Q: What does r²SCAN give for KLiMnSe<sub>2</sub> in I-4m2, tetragonal?
A: The hole mass (in the ab plane) is 1.4 m_e and the hole mass (along c) is 0.62 m_e.

Task: estimate the r²SCAN+rVV10 result for KBeGaBr<sub>4</sub> in P2<sub>1</sub>/m, monoclinic.
Answer: hole mass (along b) 1.6 m_e, hole mass (at 4° from [101]) 1.6 m_e and hole mass (at 20° from a) 4.3 m_e

Q: What does r²SCAN+rVV10 give for CaAg<sub>2</sub>GeSe<sub>4</sub> in Pmn2<sub>1</sub>, orthorhombic?
A: The hole mass (along c) is 1.0 m_e, the hole mass (along a) is 1.6 m_e and the hole mass (along b) is 2.5 m_e.

Q: What does r²SCAN+rVV10 give for Cs<sub>3</sub>K<sub>2</sub>AuAs<sub>2</sub> in R-3m, rhombohedral?
A: The hole mass (in the ab plane) is 2.0 m_e and the hole mass (along c) is 0.91 m_e.

Q: What does r²SCAN+rVV10 give for BaPbI4 in C2/m?
A: The hole mass (at 14° from a) is 3.8 m_e and the hole mass (across that direction) is 1.0 m_e.

Task: estimate the r²SCAN+rVV10 result for HgAsP in P3m1, trigonal.
Answer: hole mass (in the ab plane) 4.4 m_e and hole mass (along c) 0.12 m_e

Task: estimate the r²SCAN result for Pu(TeO<sub>3</sub>)<sub>2</sub> in P2<sub>1</sub>/c, monoclinic.
Answer: hole mass (at 2° from c) 1.8 m_e

Q: What does r²SCAN give for Tl<sub>2</sub>ScInO<sub>6</sub> in R3, rhombohedral?
A: The hole mass (in the ab plane) is 2.8 m_e and the hole mass (along c) is 6.4 m_e.